Crystal & Symmetry & Case & Method & Result \\
\hline
LaCo3Si2 & Imma & - & DFT-r2SCAN & N(E$_{F}$) 0.24 per eV per atom \\
BaSi$_{6}$ on an InAlAs$_{2}$(110) substrate & - & - & DFT-r2SCAN & interfacial energy γ -0.23 J/m^2 \\
Ta$_{3}$MoSe$_{2}$S$_{6}$ & Imm2 & - & r²SCAN+rVV10 & N(E$_{F}$) 0.29 per eV per atom \\
Lu$_{2}$ScO$_{2}$ & I4/mmm & fixed Lu$_{2}$BiO$_{2}$ cell & DFT-PBEsol & DOS within ~0.2 eV of E$_{F}$ 1.151 states/eV per atom; elastic stiffness coefficient c$_{11}$ 131.6 GPa; elastic stiffness coefficient c$_{12}$ 83.41 GPa; elastic stiffness coefficient c$_{13}$ 49.43 GPa; elastic stiffness coefficient c$_{33}$ 35.22 GPa; elastic stiffness coefficient c$_{44}$ 38.67 GPa \\